Crystal	Symmetry	Functional	Conduction-band effective mass parallel to the ab plane [mₑ]	c-axis electron effective mass [mₑ]
SrFeSi4O10	P4/ncc	r2SCAN+U	0.52	0.61